Computed values

formula & space group & method & Slack-model lattice thermal conductivity κ$_{L}$ at 300 K [W/(m K)] \\
\hline
Na2 O3 P1 & No. 12 & Slack's formula on r2SCAN's elastic constants & 3.0 \\
As1 Mg1 N1 Th1 & No. 129 & Slack's formula on r2SCAN's elastic constants & 5.5 \\